| Crystal | Symmetry | expt. | Method | Superconducting temperature by anisotropic Eliashberg theory [K] |
|---|---|---|---|---|
| NbCoLiSe₄ | P3m1 | - | anisotropic Eliashberg theory in PBEsol | 7.9 |
| AlIrLaSi | Cmcm | - | anisotropic Eliashberg theory in PBEsol | 3.9 |
| Li3In | Fm-3m | - | anisotropic Eliashberg theory in PBEsol | 1.1 |
| In₂ThLa₅ | P4/mmm | - | anisotropic Eliashberg theory in PBEsol | 8.7 |
| La2NiPt | Amm2 | - | anisotropic Eliashberg theory in PBEsol | 0.6 |
| half-Heusler PtMgSb | - | - | anisotropic Eliashberg theory in PBEsol | 0.2 |
| In₂Cu | Fm-3m | - | anisotropic Eliashberg theory in PBEsol | 0.0 |
| CuLiH₃ | Pm-3m | - | anisotropic Eliashberg theory in PBEsol | 20.6 |
| Be₂Rh | I4/mmm | Be2Rh (phase not stated): superconducting temperature 1.37 K | anisotropic Eliashberg theory in PBEsol | 0.3 |
| PtRa₅Na₃ | I4mm | - | anisotropic Eliashberg theory in PBEsol | 0.0 |
| ZrTaC2 | R-3m | - | anisotropic Eliashberg theory in PBEsol | 2.7 |
| LaPd2B2C | I4/mmm | superconducting temperature 1.8 K (LuNi2B2C type) | anisotropic Eliashberg theory in PBEsol | 1.3 |
| TcNb₂B₂ | P4/mbm | - | anisotropic Eliashberg theory in PBEsol | 2.3 |
| TaCaN₂ | R-3m | - | anisotropic Eliashberg theory in PBEsol | 11.4 |
| calcium-intercalated graphite (CaC₆) | - | superconducting temperature 11.5 K (first stage) | anisotropic Eliashberg theory in PBEsol | 11.7 |
| ZrLi₃P₂ | P-3m1 | - | anisotropic Eliashberg theory in PBEsol | 1.3 |